YbCo2 [Fd-3m]
functional: r²SCAN
Yb magnetic moment: 0.10 Bohr magnetons
Co magnetic moment: 1.72 Bohr magnetons

VPd14Ga [P4/mmm]
functional: r²SCAN
V magnetic moment: 1.59 Bohr magnetons

VP5O15 [Pc]
functional: r2SCAN+rVV10
V magnetic moment: 0.79 Bohr magnetons

RhPd8 [I4/mmm]
functional: r²SCAN
Rh magnetic moment: 1.42 Bohr magnetons

RbEu3F10 [Fm-3m]
functional: r²SCAN
Eu magnetic moment: 5.88 Bohr magnetons

RbLi2PuCl6 [R-3]
functional: r2SCAN+U
Pu magnetic moment: 4.72 Bohr magnetons

HgCoF2 [R-3m]
functional: r2SCAN+U+rVV10
Co magnetic moment: 2.65 Bohr magnetons
F magnetic moment: 0.08 Bohr magnetons

ScHf2Al2 [P4/mbm]
functional: r²SCAN
Sc magnetic moment: 0.13 Bohr magnetons
Hf magnetic moment: 0.04 Bohr magnetons

GdCrF6 [R-3]
functional: r2SCAN+U
Gd magnetic moment: 6.84 Bohr magnetons
Cr magnetic moment: -2.41 Bohr magnetons

Bi2NpO6 [Pnnm]
functional: r2SCAN+U
Np magnetic moment: 0.89 Bohr magnetons

Rb2U2SnSe6 [C2/m]
functional: r2SCAN+rVV10
U magnetic moment: 2.06 Bohr magnetons

La2Fe5Co12 [R-3m]
functional: r²SCAN
La magnetic moment: -0.32 Bohr magnetons

AgCoF3 [P-1]
functional: r2SCAN+U
Co magnetic moment: 2.63 Bohr magnetons

Ti4Ni15Cu [P4/mmm]
functional: r²SCAN
Cu magnetic moment: 0.06 Bohr magnetons

K2MnBr5 [I4mm]
functional: r2SCAN+U+rVV10
Mn magnetic moment: 4.00 Bohr magnetons

MnCu8Zn6 [R-3]
functional: r²SCAN
Mn magnetic moment: 3.87 Bohr magnetons

LiSrPuBr6 [P-31c]
functional: r2SCAN+rVV10
Pu magnetic moment: 4.80 Bohr magnetons

K2IrBr2F4 [C2/m]
functional: r²SCAN
Ir magnetic moment: 0.53 Bohr magnetons
F magnetic moment: 0.06 Bohr magnetons

Sc2Co7 [C2/m]
functional: r²SCAN
Sc magnetic moment: -0.36 Bohr magnetons

CsCr(NH3)6(ClO4)2Cl2 [R-3]
functional: r2SCAN+U+rVV10
Cr magnetic moment: 2.55 Bohr magnetons

Pa2PI2 [P-3m1]
functional: r2SCAN+rVV10
Pa magnetic moment: 0.42 Bohr magnetons

Ta2VSi2 [P4/mbm]
functional: r²SCAN
Ta magnetic moment: -0.05 Bohr magnetons
V magnetic moment: 0.85 Bohr magnetons

NbVMoFe [F-43m]
functional: r²SCAN
Nb magnetic moment: -0.35 Bohr magnetons
V magnetic moment: -1.23 Bohr magnetons
Mo magnetic moment: 0.41 Bohr magnetons
Fe magnetic moment: 2.43 Bohr magnetons

NaBa2OsO6 [Fm-3m]
functional: r²SCAN
Os magnetic moment: 0.44 Bohr magnetons
O magnetic moment: 0.03 Bohr magnetons

Li3Pu3SnS8 [R-3m]
functional: r²SCAN
Pu magnetic moment: 4.70 Bohr magnetons
Sn magnetic moment: 0.04 Bohr magnetons

SrUF6 [Fm-3m]
functional: r2SCAN+U
U magnetic moment: 1.67 Bohr magnetons

Li6MnFe3(PO4)6 [P1]
functional: r2SCAN+U
Mn magnetic moment: -3.37 Bohr magnetons

Ba2NiUO6 [Fm-3m]
functional: r2SCAN+U
Ni magnetic moment: 1.69 Bohr magnetons
U magnetic moment: 0.12 Bohr magnetons

C16H24MnN6O10S4 [P-1]
functional: r2SCAN+rVV10
Mn magnetic moment: 4.23 Bohr magnetons

Hg3CrSe2F6 [P-3m1]
functional: r2SCAN+U+rVV10
Cr magnetic moment: 1.63 Bohr magnetons

YRu3Ga2 [P6/mmm]
functional: r²SCAN
Y magnetic moment: -0.11 Bohr magnetons
Ru magnetic moment: 0.90 Bohr magnetons

Cs2RbNiCl6 [Fm-3m]
functional: r2SCAN+U+rVV10
Ni magnetic moment: 1.30 Bohr magnetons
Cl magnetic moment: -0.04 Bohr magnetons